First-principles data

Lu4Te3SeS3 (space group C2) by r²SCAN+SOC -> volume of the conventional unit cell (Z = 2) 587.0 Å³
tetragonal W2PdPtNi2 (space group P4mm) by DFT (PBEsol) -> volume of the conventional unit cell 81.19 Å³, number of atoms in the cell 6
monoclinic BaCuAgVS4 (space group C2) by DFT (r2SCAN) -> volume of the conventional unit cell (Z = 2) 364.9 Å³
geikielite (MgTiO3) by DFT (PBEsol) -> volume of the conventional unit cell (hexagonal axes) 306.0 Å³, number of atoms in the cell 30
triclinic Ca3MgHf3ZrO12 (space group P1) by DFT (r2SCAN) -> volume of the conventional unit cell (Z = 1) 248.0 Å³
monoclinic ordered SnSi0.5Ge0.5Se3 (space group P21) by r²SCAN+rVV10 -> volume of the conventional unit cell (20 atoms) 546.1 Å³
triclinic CsCuInBr6 (space group P1) by r²SCAN+rVV10 -> volume of the conventional unit cell 284.0 Å³, number of atoms in the cell 9
B2 PdAl (space group Pm-3m) by MEAM (force field) -> volume of the conventional unit cell 26.47 Å³, number of formula units Z 1, volume per atom 13.23 Å³